orthorhombic Ba4In2Am2O11 (Amm2)
functional: DFT (r2SCAN)
calculated direct band gap: 0.92 eV
calculated band gap in the presence of spin-orbit coupling: 0.81 eV

cubic Ba2CaPtO6 (Fm-3m)
functional: DFT (r2SCAN)
distance between the nearest platinum and oxygen atoms: 1.94 Å
distance between the nearest calcium and oxygen atoms: 2.24 Å
distance between the nearest barium and oxygen atoms: 2.96 Å

SrAg3Ge (P4/nmm)
functional: DFT (r2SCAN)
ρλ along the worst axis: 25.5 ×10⁻¹⁶ Ω m²

orthorhombic GeS (P212121)
functional: DFT (r2SCAN)
electron band mass: 0.36 m_e

triclinic AgGa6Sn (P-1)
functional: DFT (r2SCAN)
distance between the nearest silver and gallium atoms: 2.65 Å
shortest Ga–Ga distance: 2.71 Å
distance between the nearest gallium and tin atoms: 2.87 Å

tetragonal BaSrZrO4 (I4mm)
functional: DFT (r2SCAN)
main Raman peak position: 570 1/cm
percentage of the total Raman spectral area in the strongest line: 47
differential Raman cross section per unit volume of the strongest line: 42 ×10⁻⁹ per cm per sr
summed Raman efficiency ΣS_i (all peaks): 89 ×10⁻⁹ per cm per sr
average ion-clamped dielectric constant: 4.03

La2Pt4Si3Sb (P-4m2), 121Sb Mössbauer spectrum
functional: DFT (r2SCAN)
Sb isomer shift relative to InSb: 1.10 mm/s
quadrupole coupling eQV_zz at the Sb site: 6.82 mm/s
antimony electric field gradient (Vzz): -15.6 ×10²¹ V/m²
electric field gradient asymmetry η at the antimony nucleus: 0.00

tetragonal CaRu2As2 (I4/mmm)
functional: r2SCAN + spin-orbit coupling
remark: The undoped crystal's own electrons and holes change the coefficient by 10 μV/K or more up to 10²¹ per cm³ at 300 K, up to 10²¹ at 600 K and up to 10²¹ at 900 K, and the second set's often at heavier doping and lower temperature too. Those values, of which some even have their sign reversed, hang on the overlap, and on giving electrons and holes the same relaxation time. r2SCAN can close a real gap. HSE06 gives these bands no gap
intrinsic σ/τ along the a axis at 300 K: 240 ×10¹⁸ per Ω m s
intrinsic σ/τ along the a axis at 600 K: 240 ×10¹⁸ per Ω m s
intrinsic σ/τ along the a axis at 900 K: 240 ×10¹⁸ per Ω m s
intrinsic c-axis conductivity per unit relaxation time (σc/τ) at T = 300 K: 420 ×10¹⁸ per Ω m s
intrinsic c-axis conductivity per unit relaxation time (σc/τ) at T = 600 K: 420 ×10¹⁸ per Ω m s
intrinsic c-axis conductivity per unit relaxation time (σc/τ) at T = 900 K: 420 ×10¹⁸ per Ω m s

AuPS2, neutral P monovacancy (V_P) in a sheet, calculated in a cell of 32 atoms
functional: DFT-LDA
remark: doubtful
ionization potential: 5.62 eV

monoclinic LuCd8S9 (Cm), middle impurity pair
functional: DFT (r2SCAN)
shortest Lu–Lu distance: 5.955 Å

rhombohedral InNbF6 (R-3m)
functional: DFT (r2SCAN)
Nb quadrupolar coupling constant CQ (absolute value): 12.7 MHz
highest-frequency Nb NQR line: 2.11 MHz
fluorine electric field gradient (Vzz): 2.34 ×10²¹ V/m²
electric field gradient asymmetry η at the fluorine nucleus: 0.81

tetragonal TaIn3 (I4/mmm)
functional: optB88-vdW
minimum optical phonon frequency ω_min at the Γ point (imaginary modes negative): 66.70 1/cm